PET-OMat-S (machine-learned potential) predicts that monoclinic PdZr2Si2 (space group C2/m) has a conventional cell volume (10 atoms) of 171.6 Å³.